When rhombohedral CsAcSeTe in R3m (uniaxial strain ε = -0.8% along [0001]) is calculated with HSE06, the lowest optical phonon at the zone centre (negative if imaginary) is 47.05 cm⁻¹.

We ran r²SCAN on trigonal CaBeSbH in P3m1 and found that its lowest optical phonon at the zone centre (negative if imaginary) is 149.2 cm⁻¹, its mean electronic relative permittivity is 9.183, its long-wavelength refractive index (mean over directions) is 3.030 and its birefringence (extraordinary less ordinary index) is -0.326.

When orthorhombic SrCa2SSe2 in Immm is calculated with PET-MAD-S 1.6 (machine-learned potential), the lowest optical phonon at the zone centre (negative if imaginary) is 107.6 cm⁻¹.

When Ga3Al2AsSb4 in Imm2 (+0.75% uniaxial strain along [010]) is calculated with HSE06, the lowest optical phonon at the zone centre (negative if imaginary) is 49.52 cm⁻¹.

When Li2SrI4 in C2/m (on the lattice of Li2CaI4) is calculated with PET-OMat-S (machine-learned potential), the lowest optical phonon at the zone centre (negative if imaginary) is 26.90 cm⁻¹.

When tetragonal ordered Ba0.75Ca0.25Se in P4/mmm (uniaxial strain ε = -4.5% along [110]) is calculated with GGA-PBEsol, the lowest optical phonon at the zone centre (negative if imaginary) is 36.02 cm⁻¹, the mean electronic relative permittivity is 5.724 and the long-wavelength refractive index (mean over directions) is 2.392.

We ran GGA-PBEsol on monoclinic calcium monoaluminate in P2_1/m (uniaxial strain ε = +2.4% along [100]) and found that its lowest optical phonon at the zone centre (negative if imaginary) is 141.0 cm⁻¹, its mean electronic relative permittivity is 3.333 and its long-wavelength refractive index (mean over directions) is 1.826. Experimentally, unstrained CaAl2O4 (P21/c) has a refractive index of 1.643 (at 589 nm).

We ran HSE06+D3 on monoclinic ordered Sr0.5Ca0.5I2 in P2/m (-1% biaxial strain parallel to (100)) and found that its lowest optical phonon at the zone centre (negative if imaginary) is 35.70 cm⁻¹.

We ran GGA-PBEsol on Ta2AgCo3Ni2 in Cmmm and found that its lowest optical phonon at the zone centre (negative if imaginary) is 105.9 cm⁻¹.

When tetragonal barium metatantalate in P4/mmm (lattice parameters set to SrTa2O6 values) is calculated with r²SCAN, the lowest optical phonon at the zone centre (negative if imaginary) is 68.24 cm⁻¹.

We ran r²SCAN on ScCuSe2 in Pnma and found that its lowest optical phonon at the zone centre (negative if imaginary) is 46.00 cm⁻¹, its mean lattice thermal conductivity at 300 K is 1.541 W/(m K) and its mean lattice thermal conductivity at 300 K with a single isotope of each element is 1.546 W/(m K).

We ran HSE06 on tetragonal lanthanum orthoniobate in P4/nbm and found that its lowest optical phonon at the zone centre (negative if imaginary) is 40.66 cm⁻¹.

We ran PET-OMAD-S (machine-learned potential) on chalcopyrite ZnGeSb2 in I-42d (+1.5% biaxial strain in the (001) plane) and found that its lowest optical phonon at the zone centre (negative if imaginary) is 51.44 cm⁻¹.

When rutile tin(IV) oxide (uniaxial strain ε = +1.6% along [110]) is calculated with r²SCAN, the lowest optical phonon at the zone centre (negative if imaginary) is 126.6 cm⁻¹.

When rhombohedral SrAu6Si in R-3m is calculated with GGA-PBEsol, the lowest optical phonon at the zone centre (negative if imaginary) is 32.27 cm⁻¹.

When rhombohedral ordered CaS0.5Se0.5 in R-3m is calculated with r²SCAN, the lowest optical phonon at the zone centre (negative if imaginary) is 150.3 cm⁻¹, the mean lattice thermal conductivity at 300 K is 10.24 W/(m K), the lattice thermal conductivity across the c axis at 300 K is 10.38 W/(m K), the lattice thermal conductivity along the c axis at 300 K is 9.948 W/(m K) and the mean lattice thermal conductivity at 300 K with a single isotope of each element is 10.89 W/(m K).

We ran PET-MAD-S 1.6 (machine-learned potential) on monoclinic InGaAl2N3Sb in Pm (lattice parameters set to InGaAl2N3As values) and found that its lowest optical phonon at the zone centre (negative if imaginary) is 53.36 cm⁻¹.

We ran r²SCAN on rhombohedral ordered Sn0.3Ge0.1Si0.6 in R3m ([0001]–[11-20] shear strain: +1.12%) and found that its lowest optical phonon at the zone centre (negative if imaginary) is 43.08 cm⁻¹.

We ran GGA-PBEsol on tetragonal Cr3MnAl2 in P4mm and found that its lowest optical phonon at the zone centre (negative if imaginary) is 162.5 cm⁻¹.

When hexagonal ordered CaCuAs0.5Sb0.5 in P-6m2 is calculated with MACE-MPA-0 (machine-learned potential), the lowest optical phonon at the zone centre (negative if imaginary) is 55.21 cm⁻¹.

When MgZr2N in R3m is calculated with PET-OMat-S (machine-learned potential), the lowest optical phonon at the zone centre (negative if imaginary) is 120.6 cm⁻¹.

We ran r²SCAN on orthorhombic Nb5Sn in Cmmm and found that its lowest optical phonon at the zone centre (negative if imaginary) is 93.04 cm⁻¹.

When Ta5Pt in C2/m (+0.75% biaxial strain in the (100) plane) is calculated with SevenNet-0 (machine-learned potential), the lowest optical phonon at the zone centre (negative if imaginary) is 48.24 cm⁻¹.

When TiZrCN in P4/mmm is calculated with PET-OMAD-S (machine-learned potential), the lowest optical phonon at the zone centre (negative if imaginary) is 240.5 cm⁻¹.